Computed values

| Crystal | Symmetry | System | Functional | Isomer shift δ at the Gd site referred to a source embedded in SmPd3 [mm/s] | Nuclear quadrupole coupling constant of gadolinium [mm/s] | Electric field gradient Vzz at Gd [×10²¹ V/m²] | Electric field gradient asymmetry η at the gadolinium nucleus |
|---|---|---|---|---|---|---|---|
| Gd-Ir-Cu compound GdIrCu | Imma | 155Gd Mössbauer spectrum | DFT (r2SCAN) | 0.10 | -0.33 | -0.74 | 0.29 |